[r2SCAN] InAl₂CrSe₆ (#15): m* of holes at 5° from the a-axis = 0.81 m₀, b-axis hole mass mh,b = 3.4 m₀, effective hole mass along a direction tilted 5° from the normal to the a–b plane = 4.7 m₀
[r2SCAN+U] MgNiCl4 (Imma): hole effective mass along the a axis = 0.66 m₀, b-axis hole mass mh,b = 26 m₀
[r2SCAN+rVV10] Cd₂Cl₃F (#12): b-axis hole mass mh,b = 2.4 m₀, effective mass of holes at 11° to the bc-plane normal = 3.1 m₀, hole band mass in a direction inclined at 11° to [001] = 8.1 m₀
[r2SCAN+U] RbBiCoF₆ (#143): basal-plane hole effective mass = 5.7 m₀
[r2SCAN+U] FeGeO3 clinopyroxene (C2/c): m*h,∥c = 4.5 m₀
[r2SCAN+rVV10] InCl₅ (#10): m* of holes at 20° from the a-axis = 6.2 m₀, effective hole mass along a direction tilted 20° from the normal to the a–b plane = 13 m₀, b-axis hole mass mh,b = 44 m₀
[r2SCAN+rVV10] ordered K₁.₅Na₀.₅Te (#72): m*h,∥c = 2.2 m₀, hole effective mass along the a axis = 2.5 m₀
[r2SCAN] perovskite barium hafnium sulfide: hole effective mass along the a axis = 0.42 m₀, b-axis hole mass mh,b = 0.88 m₀, m*h,∥c = 2.1 m₀